{"compound": "PtIrZrMg", "space_group": "No. 119", "method": "r²SCAN", "nearest neighbours (Mg–Ir) [Å]": 2.80, "nearest neighbours (Mg–Pt) [Å]": 2.80, "nearest neighbours (Zr–Ir) [Å]": 2.80}
{"compound": "ZnTi2", "space_group": "No. 63", "method": "r²SCAN", "nearest neighbours (Zn–Zn) [Å]": 2.76, "nearest neighbours (Ti–Zn) [Å]": 2.79, "nearest neighbours (Ti–Ti) [Å]": 2.80}
{"compound": "AuAgCuPd", "space_group": "No. 99", "method": "r²SCAN", "nearest neighbours (Pd–Cu) [Å]": 2.58, "nearest neighbours (Cu–Au) [Å]": 2.66, "nearest neighbours (Pd–Ag) [Å]": 2.82}
{"compound": "Au6Sr2Ge3", "space_group": "No. 189", "method": "r²SCAN", "nearest neighbours (Au–Ge) [Å]": 2.53, "nearest neighbours (Sr–Au) [Å]": 3.22}
{"compound": "SnGa3Au7", "space_group": "No. 12", "method": "r²SCAN", "nearest neighbours (Au–Ga) [Å]": 2.52, "nearest neighbours (Au–Sn) [Å]": 2.76}
{"compound": "Ga7Ag", "space_group": "No. 225", "method": "r²SCAN", "nearest neighbours (Ag–Ga) [Å]": 2.92, "nearest neighbours (Ga–Ga) [Å]": 2.92}
{"compound": "PdRh3Sr2Ge4", "space_group": "No. 115", "method": "r²SCAN", "nearest neighbours (Rh–Ge) [Å]": 2.51, "nearest neighbours (Pd–Ge) [Å]": 2.52, "nearest neighbours (Sr–Ge) [Å]": 3.30}
{"compound": "Mn3(P2O7)2", "space_group": "P1", "method": "r2SCAN+U", "nearest neighbours (P–O) [Å]": 1.49, "nearest neighbours (Mn–O) [Å]": 1.87}
{"compound": "Ru3HfSc2Ge3", "space_group": "No. 38", "method": "r²SCAN", "nearest neighbours (Ru–Ge) [Å]": 2.47, "nearest neighbours (Sc–Ge) [Å]": 2.73, "nearest neighbours (Hf–Ge) [Å]": 2.76}
{"compound": "NaLiTa2Se4", "space_group": "P-3m1", "method": "r²SCAN", "nearest neighbours (Ta–Se) [Å]": 2.62, "nearest neighbours (Li–Se) [Å]": 2.67, "nearest neighbours (Na–Se) [Å]": 2.91}
{"compound": "Zn2Ir3Hf2", "space_group": "No. 12", "method": "r²SCAN", "nearest neighbours (Ir–Zn) [Å]": 2.57, "nearest neighbours (Hf–Ir) [Å]": 2.69}
{"compound": "PdZrSc", "space_group": "No. 99", "method": "r²SCAN", "nearest neighbours (Sc–Pd) [Å]": 2.84, "nearest neighbours (Zr–Pd) [Å]": 2.92, "nearest neighbours (Zr–Zr) [Å]": 3.14}
{"compound": "AgYO2", "space_group": "No. 62", "method": "r²SCAN", "nearest neighbours (Ag–O) [Å]": 2.09, "nearest neighbours (Y–O) [Å]": 2.27}
{"compound": "Al2MnCa2Si3O13", "space_group": "No. 11", "method": "r2SCAN+U", "nearest neighbours (Si–O) [Å]": 1.57, "nearest neighbours (Al–O) [Å]": 1.70, "nearest neighbours (Mn–O) [Å]": 1.87, "nearest neighbours (Ca–O) [Å]": 2.25}
{"compound": "Sr2RhPdSn4", "space_group": "Amm2", "method": "r²SCAN", "nearest neighbours (Rh–Sn) [Å]": 2.75, "nearest neighbours (Pd–Sn) [Å]": 2.78, "nearest neighbours (Sr–Rh) [Å]": 3.22, "nearest neighbours (Sr–Pd) [Å]": 3.24}
{"compound": "Bi4AuPt3Ba2", "space_group": "No. 115", "method": "r2SCAN+rVV10", "nearest neighbours (Pt–Bi) [Å]": 2.73, "nearest neighbours (Au–Bi) [Å]": 2.84, "nearest neighbours (Ba–Pt) [Å]": 3.59}